Calculated properties

Compound  Space group  Theory  Result
Ni2IrZn8  C2/m  r2SCAN  average atomic basin volume of nickel from Bader analysis 12.8 Å³; average atomic basin volume of iridium from Bader analysis 19.8 Å³; average atomic basin volume of zinc from Bader analysis 12.2 Å³
SrPt₂In₄  No. 62  r2SCAN  average atomic basin volume of strontium from Bader analysis 18.3 Å³; average atomic basin volume of platinum from Bader analysis 26.7 Å³; average atomic basin volume of indium from Bader analysis 21.2 Å³
BaCa₂O₃  No. 164  r2SCAN  average atomic basin volume of barium from Bader analysis 22.2 Å³; average atomic basin volume of calcium from Bader analysis 12.2 Å³; average atomic basin volume of oxygen from Bader analysis 16.5 Å³
TiNiPdPt  No. 119  r2SCAN  average atomic basin volume of titanium from Bader analysis 9.1 Å³; average atomic basin volume of nickel from Bader analysis 11.9 Å³; average atomic basin volume of palladium from Bader analysis 15.9 Å³; average atomic basin volume of platinum from Bader analysis 18.6 Å³
Zr2Ru5Si2Sb  P4/mbm  r2SCAN  average atomic basin volume of zirconium from Bader analysis 13.3 Å³; average atomic basin volume of ruthenium from Bader analysis 18.2 Å³; average atomic basin volume of silicon from Bader analysis 10.2 Å³; average atomic basin volume of antimony from Bader analysis 18.1 Å³
Sm2NiSnO6  P21/c  r2SCAN+U  average atomic basin volume of samarium from Bader analysis 14.9 Å³; average atomic basin volume of nickel from Bader analysis 8.8 Å³; average atomic basin volume of tin from Bader analysis 9.5 Å³; average atomic basin volume of oxygen from Bader analysis 12.5 Å³
Ru₂O₅  No. 12  r2SCAN  average atomic basin volume of ruthenium from Bader analysis 10.2 Å³; average atomic basin volume of oxygen from Bader analysis 13.3 Å³
Na₃VO₄·3H₂O  No. 146  r2SCAN  average atomic basin volume of sodium from Bader analysis 8.3 Å³; average atomic basin volume of vanadium from Bader analysis 7.5 Å³; average atomic basin volume of oxygen from Bader analysis 16.6 Å³; average atomic basin volume of hydrogen from Bader analysis 1.6 Å³
SrAu₄Al  No. 63  r2SCAN  average atomic basin volume of strontium from Bader analysis 17.2 Å³; average atomic basin volume of gold from Bader analysis 24.7 Å³; average atomic basin volume of aluminum from Bader analysis 7.2 Å³
LiTa2Ru3  P4/mmm  r2SCAN  average atomic basin volume of lithium from Bader analysis 2.9 Å³; average atomic basin volume of tantalum from Bader analysis 13.1 Å³; average atomic basin volume of ruthenium from Bader analysis 19.7 Å³
Ti₂VC₂  No. 63  r2SCAN  average atomic basin volume of titanium from Bader analysis 9.6 Å³; average atomic basin volume of vanadium from Bader analysis 9.2 Å³; average atomic basin volume of carbon from Bader analysis 12.6 Å³
Cu₂ZrSeS₂  No. 12  r2SCAN  average atomic basin volume of copper from Bader analysis 13.6 Å³; average atomic basin volume of zirconium from Bader analysis 13.0 Å³; average atomic basin volume of selenium from Bader analysis 26.4 Å³; average atomic basin volume of sulfur from Bader analysis 27.2 Å³
Ir₂ZnGe  No. 123  r2SCAN  average atomic basin volume of iridium from Bader analysis 17.3 Å³; average atomic basin volume of zinc from Bader analysis 9.3 Å³; average atomic basin volume of germanium from Bader analysis 11.3 Å³
perovskite CaPdH₃  No. 221  r2SCAN  average atomic basin volume of calcium from Bader analysis 13.1 Å³; average atomic basin volume of palladium from Bader analysis 19.2 Å³; average atomic basin volume of hydrogen from Bader analysis 6.1 Å³
ordered Mg₂.₅Zn₀.₅Ga  No. 194  r2SCAN  average atomic basin volume of magnesium from Bader analysis 8.2 Å³; average atomic basin volume of zinc from Bader analysis 34.4 Å³; average atomic basin volume of gallium from Bader analysis 43.3 Å³
KIrH2Cl8  P-1  r2SCAN+rVV10  average atomic basin volume of potassium from Bader analysis 22.1 Å³; average atomic basin volume of iridium from Bader analysis 13.4 Å³; average atomic basin volume of hydrogen from Bader analysis 3.4 Å³; average atomic basin volume of chlorine from Bader analysis 27.9 Å³
Hf₃Co₈In  No. 156  r2SCAN  average atomic basin volume of hafnium from Bader analysis 13.5 Å³; average atomic basin volume of cobalt from Bader analysis 13.3 Å³; average atomic basin volume of indium from Bader analysis 16.9 Å³
Co2Pt2O7  Fd-3m  r2SCAN+U  average atomic basin volume of cobalt from Bader analysis 9.2 Å³; average atomic basin volume of platinum from Bader analysis 12.2 Å³; average atomic basin volume of oxygen from Bader analysis 10.2 Å³
CsReBrCl₃  No. 40  r2SCAN+rVV10  average atomic basin volume of cesium from Bader analysis 37.4 Å³; average atomic basin volume of rhenium from Bader analysis 13.7 Å³; average atomic basin volume of bromine from Bader analysis 31.3 Å³; average atomic basin volume of chlorine from Bader analysis 29.6 Å³
PbSnH2Cl8  C2/m  r2SCAN+rVV10  average atomic basin volume of lead from Bader analysis 25.1 Å³; average atomic basin volume of tin from Bader analysis 12.4 Å³; average atomic basin volume of hydrogen from Bader analysis 3.2 Å³; average atomic basin volume of chlorine from Bader analysis 31.4 Å³
Ba₃AsBr₂  No. 71  r2SCAN+rVV10  average atomic basin volume of barium from Bader analysis 30.4 Å³; average atomic basin volume of arsenic from Bader analysis 47.6 Å³; average atomic basin volume of bromine from Bader analysis 39.9 Å³
Na₂Mg₂US₆  No. 12  r2SCAN  average atomic basin volume of sodium from Bader analysis 9.4 Å³; average atomic basin volume of magnesium from Bader analysis 5.7 Å³; average atomic basin volume of uranium from Bader analysis 17.1 Å³; average atomic basin volume of sulfur from Bader analysis 32.5 Å³
La₈As₃PTe₄  No. 166  r2SCAN+rVV10  average atomic basin volume of lanthanum from Bader analysis 23.8 Å³; average atomic basin volume of arsenic from Bader analysis 35.5 Å³; average atomic basin volume of phosphorus from Bader analysis 33.8 Å³; average atomic basin volume of tellurium from Bader analysis 42.4 Å³
CuV₃O₈  No. 8  r2SCAN  average atomic basin volume of copper from Bader analysis 10.7 Å³; average atomic basin volume of vanadium from Bader analysis 7.3 Å³; average atomic basin volume of oxygen from Bader analysis 14.3 Å³